First-principles data

a Mo0.25W0.75Se2/HfSe2 heterobilayer was studied in r²SCAN+rVV10, where its Eb equals 15.70 meV Å⁻², its interface spacing equals 3.491 angstrom and its interface dipole Δ equals -0.081 eV.